Simulation summary

1. TiOF$_2$ (C222$_1$): r²SCAN Ti 3d electron count per atom (filled states) 1.8, mean energy of the filled titanium 3d states measured from the valence band edge -2.88 eV, O 2p electron count per atom (filled states) 4.7, mean energy of the filled oxygen 2p states measured from the valence band edge -1.36 eV, F 2p electron count per atom (filled states) 5.6, mean energy of the filled fluorine 2p states measured from the valence band edge -2.89 eV
2. C13H10BrNO2 (P-1): r2SCAN+rVV10 N 2p electron count per atom (filled states) 3.5, mean energy of the filled nitrogen 2p states measured from the valence band edge -4.58 eV, Br 4p electron count per atom (filled states) 5.0, mean energy of the filled bromine 4p states measured from the valence band edge -2.97 eV
3. HfRa$_2$Se$_2$S$_2$ (I4/mmm): r2SCAN+rVV10 Hf 5d electron count per atom (filled states) 2.7, Se 4p electron count per atom (filled states) 5.2, mean energy of the filled selenium 4p states measured from the valence band edge -1.20 eV, S 3p electron count per atom (filled states) 4.9, mean energy of the filled sulfur 3p states measured from the valence band edge -2.48 eV
4. RhBa$_4$NBr$_2$ (P2/m): r2SCAN+rVV10 Ba 5p electron count per atom (filled states) 6.0, mean energy of the filled barium 5p states measured from the valence band edge -13.02 eV, Rh 4d electron count per atom (filled states) 9.1, mean energy of the filled rhodium 4d states measured from the valence band edge -1.06 eV, N 2p electron count per atom (filled states) 4.7, mean energy of the filled nitrogen 2p states measured from the valence band edge -0.74 eV
5. AlPtU (P$\bar{6}$2m): r²SCAN Al 3p electron count per atom (filled states) 2.0, E$_F$-referenced center of mass of the occupied Al 3p partial DOS -3.08 eV
6. ordered AgTe$_{0.5}$Se$_{0.5}$ (P1): r2SCAN+rVV10 Se 4p electron count per atom (filled states) 4.8, E$_F$-referenced center of mass of the occupied Se 4p partial DOS -2.80 eV
7. HfIn$_2$CaO$_6$ (R3): r²SCAN In 5s electron count per atom (filled states) 0.6, mean energy of the filled indium 5s states measured from the valence band edge -4.54 eV, In 5p electron count per atom (filled states) 0.7, mean energy of the filled indium 5p states measured from the valence band edge -2.67 eV, Hf 5d electron count per atom (filled states) 1.7, mean energy of the filled hafnium 5d states measured from the valence band edge -2.71 eV
8. Ga$_6$Co$_6$Y (Immm): r²SCAN Ga 4p electron count per atom (filled states) 2.4, E$_F$-referenced center of mass of the occupied Ga 4p partial DOS -3.84 eV
9. GePS (Pnna): r2SCAN+rVV10 Ge 4s electron count per atom (filled states) 1.3, mean energy of the filled germanium 4s states measured from the valence band edge -9.46 eV, Ge 4p electron count per atom (filled states) 2.3, P 3p electron count per atom (filled states) 3.4, mean energy of the filled phosphorus 3p states measured from the valence band edge -2.97 eV, S 3p electron count per atom (filled states) 4.5
10. Sn$_4$AgPd$_3$Ca$_2$ (P$\bar{4}$m2): r²SCAN Sn 5p electron count per atom (filled states) 3.1, E$_F$-referenced center of mass of the occupied Sn 5p partial DOS -2.82 eV
11. Cu$_2$Sr$_2$SbP (P$\bar{6}$m2): r²SCAN P 3p electron count per atom (filled states) 4.7, E$_F$-referenced center of mass of the occupied P 3p partial DOS -3.45 eV
12. Ni$_2$NaP$_3$O$_{10}$ (P2$_1$/m): r2SCAN+U Ni 3d electron count per atom (filled states) 8.2, mean energy of the filled nickel 3d states measured from the valence band edge -2.36 eV, P 3p electron count per atom (filled states) 1.1, mean energy of the filled phosphorus 3p states measured from the valence band edge -5.89 eV, O 2p electron count per atom (filled states) 5.1, mean energy of the filled oxygen 2p states measured from the valence band edge -3.40 eV